First-principles data

| crystal | symmetry | theory | result |
|---|---|---|---|
| Ba3AcS4 | Cmmm | r2SCAN+rVV10 | cell volume V 498.2 Å³; number of formula units Z 2; volume per atom 31.14 Å³ |
| Sr$_{4}$TiTe$_{2}$O$_{12}$ | P4/m | r2SCAN | volume of the conventional unit cell 248.0 Å³; number of atoms in the cell 19 |
| LaPdSi$_{2}$ | Cmcm | PET-OMAD-S (machine-learned potential) | unit cell volume (16 atoms) 306.2 Å³; volume per atom 19.14 Å³ |
| KAgGeO$_{3}$ | C2/c | PBEsol | unit-cell volume (24 atoms) 365.9 Å³ |
| Cs$_{2}$PbFeBr$_{6}$ | Immm | r2SCAN+U+rVV10 | conventional cell volume (Z = 2) 693.0 Å³ |
| ScB$_{6}$ (scandium hexaboride) | Pm-3m | r2SCAN | cell volume V (Z = 1) 66.85 Å³; volume per atom 9.550 Å³ |
| Pt4AuCuSn2 | Amm2 | PET-OMat-S (machine-learned potential) | volume of the unit cell 269.1 Å³; number of atoms in the cell 16 |
| zavaritskite (BiOF) | P4/nmm | vdW-DF-cx | unit cell volume 86.70 Å³; number of atoms in the cell 6 |
| CdSiO$_{3}$ (cadmium metasilicate) | R32 | PBEsol | volume of the conventional unit cell (hexagonal axes, Z = 6) 307.0 Å³; volume per atom 10.23 Å³ |
| Ta$_{6}$W$_{5}$Co | Immm | HSE06 | unit cell volume (24 atoms) 393.2 Å³; volume per atom 16.38 Å³ |
| diboron trisulfide-I | - | r2SCAN-L | unit cell volume (40 atoms) 833.2 Å³ |
| NbOI$_{2}$ (niobium oxide diiodide) | C2 | HSE06+D3(BJ) | unit-cell volume (16 atoms) 410.8 Å³; volume per atom 25.68 Å³ |
| ordered GaP$_{0.8}$As$_{0.2}$ | R3m | PBEsol | cell volume (hexagonal axes) 617.4 Å³; number of atoms in the cell 30 |
| MoMnAs | P4/nmm | r2SCAN | cell volume 93.42 Å³; number of formula units Z 2 |
| HgCd$_{3}$S$_{2}$Se$_{2}$ | P3m1 | PBEsol | volume of the unit cell (8 atoms) 213.4 Å³ |
| TlNb$_{3}$O$_{6}$ | R-3 | r2SCAN+rVV10 | unit-cell volume (hexagonal axes) 949.2 Å³; number of atoms in the cell 60 |